HSE06 run on LiAg2F6 (C2/c) finished: calculated energy band gap = 1.04 eV
r²SCAN+U run on monoclinic potassium chromium tin oxide K2Cr2SnO6 (C2/m) finished: magnitude of the Cr spin magnetic moment with spin-orbit coupling = 2.48 Bohr magnetons